{"compound": "GaMg₂CuSe₄", "space_group": "I4̄2m", "system": "electrons", "method": "HSE06+SOC", "peak thermoelectric power factor per relaxation time at 600 K for a thermopower magnitude of 100 μV/K or more [×10¹⁰ W/(m K² s)]": 4.5, "peak thermoelectric power factor per relaxation time at 900 K for a thermopower magnitude of 100 μV/K or more [×10¹⁰ W/(m K² s)]": 9.1}
{"compound": "pyrargyrite (silver orthothioantimonite)", "system": "holes", "method": "r²SCAN+SOC", "remark": "The undoped crystal's own electrons and holes change the coefficient by 10 μV/K or more up to 10¹⁸ per cm³ at 900 K, and the second set's often at heavier doping and lower temperature too. Those values hang on the gap, and on giving electrons and holes the same relaxation time. r2SCAN usually makes a gap too narrow. HSE06 gives these bands a gap of 1.44 eV", "peak thermoelectric power factor per relaxation time at 300 K [×10¹⁰ W/(m K² s)]": 3.0, "peak thermoelectric power factor per relaxation time at 600 K [×10¹⁰ W/(m K² s)]": 8.2, "peak thermoelectric power factor per relaxation time at 900 K [×10¹⁰ W/(m K² s)]": 15}
{"compound": "yttrium dititanate (Y₂Ti₂O₇)", "space_group": "Cmc2₁", "system": "electrons", "method": "r²SCAN+SOC", "peak thermoelectric power factor per relaxation time at 300 K [×10¹⁰ W/(m K² s)]": 17, "peak thermoelectric power factor per relaxation time at 600 K [×10¹⁰ W/(m K² s)]": 24, "peak thermoelectric power factor per relaxation time at 900 K [×10¹⁰ W/(m K² s)]": 28}
{"compound": "As₂Se₂S", "space_group": "R3m", "system": "electrons", "method": "HSE06+SOC", "peak thermoelectric power factor per relaxation time at 300 K [×10¹⁰ W/(m K² s)]": 23, "peak thermoelectric power factor per relaxation time at 600 K [×10¹⁰ W/(m K² s)]": 61, "peak thermoelectric power factor per relaxation time at 900 K [×10¹⁰ W/(m K² s)]": 100}
{"compound": "ordered CuIn₀.₅Ga₀.₅TeSe", "space_group": "C2", "system": "holes", "method": "HSE06+SOC", "peak thermoelectric power factor per relaxation time at 300 K [×10¹⁰ W/(m K² s)]": 6.1, "peak thermoelectric power factor per relaxation time at 600 K [×10¹⁰ W/(m K² s)]": 23, "peak thermoelectric power factor per relaxation time at 900 K [×10¹⁰ W/(m K² s)]": 45}
{"compound": "ordered Cd₀.₅Zn₀.₅O", "space_group": "Pmn2₁", "system": "electrons", "method": "r²SCAN+SOC", "remark": "The undoped crystal's own electrons and holes change the coefficient by 10 μV/K or more up to 10¹⁸ per cm³ at 600 K and up to 10¹⁹ at 900 K, and the second set's often at heavier doping and lower temperature too. Those values hang on the gap, and on giving electrons and holes the same relaxation time. r2SCAN usually makes a gap too narrow. HSE06 gives these bands a gap of 1.47 eV", "peak thermoelectric power factor per relaxation time at 300 K [×10¹⁰ W/(m K² s)]": 1.1, "peak thermoelectric power factor per relaxation time at 600 K [×10¹⁰ W/(m K² s)]": 3.3, "peak thermoelectric power factor per relaxation time at 900 K [×10¹⁰ W/(m K² s)]": 6.4}
{"compound": "InTeBr", "space_group": "P2₁/c", "system": "holes", "method": "HSE06+SOC", "peak thermoelectric power factor per relaxation time at 300 K [×10¹⁰ W/(m K² s)]": 3.6, "peak thermoelectric power factor per relaxation time at 600 K [×10¹⁰ W/(m K² s)]": 9.5, "peak thermoelectric power factor per relaxation time at 900 K [×10¹⁰ W/(m K² s)]": 16}
{"compound": "skutterudite iridium triarsenide", "system": "electrons", "method": "r²SCAN+SOC", "remark": "The undoped crystal's own electrons and holes change the coefficient by 10 μV/K or more up to 10¹⁹ per cm³ at 600 K and up to 10¹⁹ at 900 K, and the second set's often at heavier doping and lower temperature too. Those values, of which some even have their sign reversed, hang on the gap, and on giving electrons and holes the same relaxation time. r2SCAN usually makes a gap too narrow. HSE06 gives these bands a gap of 0.78 eV", "peak thermoelectric power factor per relaxation time at 300 K [×10¹⁰ W/(m K² s)]": 22, "peak thermoelectric power factor per relaxation time at 600 K [×10¹⁰ W/(m K² s)]": 49, "peak thermoelectric power factor per relaxation time at 900 K [×10¹⁰ W/(m K² s)]": 68}
{"compound": "(UO₂)₂(C₂O₄)(OH)₂·2H₂O", "space_group": "P1̄", "system": "electrons", "method": "r²SCAN+SOC", "remark": "The electrons are so heavy that they may hop rather than move in bands, which the calculation assumes", "peak thermoelectric power factor per relaxation time at 300 K [×10¹⁰ W/(m K² s)]": 2.6, "peak thermoelectric power factor per relaxation time at 600 K [×10¹⁰ W/(m K² s)]": 1.6, "peak thermoelectric power factor per relaxation time at 900 K [×10¹⁰ W/(m K² s)]": 1.1}
{"compound": "lithium tetrafluoroantimonate(III) (LiSbF₄)", "space_group": "P2₁3", "system": "electrons", "method": "HSE06+SOC", "peak thermoelectric power factor per relaxation time at 300 K [×10¹⁰ W/(m K² s)]": 17, "peak thermoelectric power factor per relaxation time at 600 K [×10¹⁰ W/(m K² s)]": 19, "peak thermoelectric power factor per relaxation time at 900 K [×10¹⁰ W/(m K² s)]": 18}
{"compound": "MgSrGe₂O₆", "space_group": "C2/c", "system": "electrons", "method": "HSE06+SOC", "peak thermoelectric power factor per relaxation time at 300 K [×10¹⁰ W/(m K² s)]": 2.6, "peak thermoelectric power factor per relaxation time at 600 K [×10¹⁰ W/(m K² s)]": 7.2, "peak thermoelectric power factor per relaxation time at 900 K [×10¹⁰ W/(m K² s)]": 13}
{"compound": "ScSbS3", "space_group": "P21/m", "system": "electrons", "method": "HSE06+SOC", "peak thermoelectric power factor per relaxation time at 300 K [×10¹⁰ W/(m K² s)]": 6.7, "peak thermoelectric power factor per relaxation time at 600 K [×10¹⁰ W/(m K² s)]": 15, "peak thermoelectric power factor per relaxation time at 900 K [×10¹⁰ W/(m K² s)]": 22}
{"compound": "Mg₂Ca₂As₂O", "space_group": "I4/mmm", "system": "electrons", "method": "r²SCAN+SOC", "peak thermoelectric power factor per relaxation time at 300 K [×10¹⁰ W/(m K² s)]": 3.4, "peak thermoelectric power factor per relaxation time at 600 K [×10¹⁰ W/(m K² s)]": 9.5, "peak thermoelectric power factor per relaxation time at 900 K [×10¹⁰ W/(m K² s)]": 17}
{"compound": "barium hexafluoroantimonate (BaSb₂F₁₂)", "space_group": "P1̄", "system": "holes", "method": "r²SCAN+SOC", "remark": "The holes are so heavy that they may hop rather than move in bands, which the calculation assumes", "peak thermoelectric power factor per relaxation time at 300 K [×10¹⁰ W/(m K² s)]": 5.8}
{"compound": "MgSrH₄", "space_group": "Cmc2₁", "system": "holes", "method": "r²SCAN+SOC", "peak thermoelectric power factor per relaxation time at 300 K [×10¹⁰ W/(m K² s)]": 7.6, "peak thermoelectric power factor per relaxation time at 600 K [×10¹⁰ W/(m K² s)]": 20, "peak thermoelectric power factor per relaxation time at 900 K [×10¹⁰ W/(m K² s)]": 34}
{"compound": "BiYTeO₆", "space_group": "P3̄1c", "system": "electrons", "method": "r²SCAN+SOC", "peak thermoelectric power factor per relaxation time at 300 K for a thermopower magnitude of 100 μV/K or more [×10¹⁰ W/(m K² s)]": 14}